CsPuSnSe3 (P21/m) by r²SCAN+rVV10 => me* (DOS) 3.2 m₀, effective conduction band density of states (300 K) 1.5e+20 cm^-3, energy offset of the next same-spin conduction band 0.00 eV, energy offset to the CBM of the other spin channel 0.11 eV, mh 1.2 m₀, effective hole mass for density of states calculations 1.9 m₀
tetragonal TiPt2Cu (I4/mmm, no. 139) by EAM (force field) => min. optical phonon freq. at Γ (imag. as negative) 108.2 cm-1
monoclinic TlAsOF4 (P2_1/c, no. 14) by r2SCAN => Vzz at the O nucleus -13.2 ×10²¹ V/m², oxygen electric field gradient (EFG) asymmetry parameter 0.87, abs(CQ) for O 8.18 MHz, max. NQR freq. (O) 2.21 MHz
monoclinic Rb3Y2InS6 (C2/m, no. 12) by HSE06 => calculated electronic band gap 3.01 eV
monoclinic K2LiBO3 (C2, no. 5), neutral oxygen vacancy (site 2 of 3), supercell size: 28 atoms by DSH => calculated largest Eg near the Fermi energy 4.945 eV, calculated ε(lowest unoccupied) − ε(highest occupied) 4.945 eV
rhombohedral HgGa4P4Se (R3m, no. 160) by HSE06 => calculated lowest direct bandgap 1.657 eV
rhombohedral InSnTe (R-3m, no. 166), at T = 600 K by r²SCAN+rVV10 => median heat-carrier speed in the most thermally conductive direction 1.2 km/s, median heat-carrier lifetime in the most thermally conductive direction 20 ps
monoclinic Nb2PtSe4S2 (C2/m, no. 12) by r²SCAN+rVV10 => ΔHf -0.88 eV atom⁻¹
trigonal ZrSn2SSe5 (P3m1, no. 156) by r²SCAN+rVV10 => min. optical phonon freq. at Γ (imag. as negative) 19.52 cm-1
Sr2MgWO6 (I4/m), electrons by r²SCAN + SOC => 900 K Seebeck coefficient when doped to 1e+18 carriers per cubic centimeter -809 uV/K, 900 K Seebeck coefficient when doped to 1e+19 carriers per cubic centimeter -610 uV/K, 900 K Seebeck coefficient when doped to 1e+20 carriers per cubic centimeter -412 uV/K, 900 K Seebeck coefficient when doped to 1e+21 carriers per cubic centimeter -215 uV/K
cubic Cs2NaPuF6 (Fm-3m, no. 225) by r2SCAN => magnetic polarization J 0.30 T
monoclinic LuYSi2O7 (C2, no. 5) by r2SCAN => bulk modulus (K) 149 GPa
orthorhombic SrCaMgSbAs (Cmc2_1, no. 36), calcium vacancy, at the allowed chemical potentials that minimize its formation energy by r²SCAN+rVV10 with HSE06 band edges (remark: further charges may be stable) => defect formation energy of the +3 charge state for EF at the valence band edge 3.57 eV, defect formation energy of the +2 charge state for EF at the valence band edge 3.22 eV, defect formation energy of the +1 charge state for EF at the valence band edge 3.77 eV, defect formation energy of the -1 charge state for EF at the valence band edge 3.60 eV, defect formation energy of the -2 charge state for EF at the valence band edge 3.81 eV
rhombohedral AgBiP2Se6 (R-3, no. 148) by PBE+D3 => ΔHf -0.17 eV atom⁻¹
tetragonal CaCuIn5 (P4/mmm, no. 123) by r2SCAN => g(EF) 0.38 per eV per atom
monoclinic La2MgMoO6 (P2_1/c, no. 14) by r²SCAN+U shifted to the HSE06 gap => calculated absorption edge offset above Eg 0.11 eV, direct absorption onset at α = 10 μm⁻¹ 3.91 eV, absorption coefficient at 589 nm from direct transitions 2.3 per μm, η_max of an ideal 0.5 μm thick solar cell (direct transitions only) 11.7 %
orthorhombic Pb3TcO6 (Cmc2_1, no. 36) by r²SCAN+rVV10 => ΔE to next VB (same spin) 0.00 eV
La2Ni3/Si(001) Schottky contact by r2SCAN => interface energy E_int -0.99 J/m2
orthorhombic La2PdPtAl2 (Pmc2_1, no. 26) by r2SCAN => calculated E_gap with SO coupling 0.00 eV
monoclinic YBi2InO6 (P2_1/c, no. 14), at T = 600 K by r2SCAN => median mean free path of heat-carrying phonons 12 nm, median speed of heat-carrying phonons 2.2 km/s, median τph (heat carriers) 5.4 ps
half-Heusler ScNiBi (F-43m, no. 216), holes by HSE06 + SOC => 600 K Seebeck coefficient when doped to 1e+18 carriers per cubic centimeter 5 uV/K, 600 K Seebeck coefficient when doped to 1e+19 carriers per cubic centimeter 78 uV/K, 600 K Seebeck coefficient when doped to 1e+20 carriers per cubic centimeter 153 uV/K, 600 K Seebeck coefficient when doped to 1e+21 carriers per cubic centimeter 46 uV/K
orthorhombic Ba3Mg4Si4 (Immm, no. 71) by r2SCAN => reflectance (λ = 450 nm) 56 %, reflectance (λ = 550 nm) 54 %, reflectance (λ = 633 nm) 51 %, reflectance (λ = 650 nm) 51 %
trigonal CaInVF6 (P312, no. 149) by PBEsol => magnetization M 0.22 μB per atom
LaGaAl2 (Amm2) by r2SCAN => shortest Ga–Al distance 2.72 angstrom, smallest aluminum–aluminum separation d_min 2.73 angstrom, shortest La–Ga distance 3.21 angstrom, shortest La–Al distance 3.22 angstrom